Simulation summary

* PdAgAuAl in P4mm: r²SCAN G 37.7 GPa, Young's modulus E 104 GPa, Poisson's ratio ν 0.37, crystal density 11.5 g/cm³, K 137 GPa, A^U 1.1
* rhombohedral IrO₃ (iridium(VI) oxide) in R3̄c, No. 167: r²SCAN G 103 GPa, Young's modulus E 244 GPa